crystal & symmetry & functional & result \\
\hline
HfMnAl & Amm2 & r²SCAN+DMFT at 600 K with a fixed double counting, paramagnetic & DMFT-calculated electronic gap of the paramagnet 0.0 eV; largest instantaneous local magnetic moment along one axis from DMFT 2.42 Bohr magnetons; local magnetic moment at long times in dynamical mean-field theory 1.46 Bohr magnetons \\
C₈H₃Cl₂CuNO₄ & No. 14 & r²SCAN+rVV10 & computed minimum direct band gap 1.12 eV \\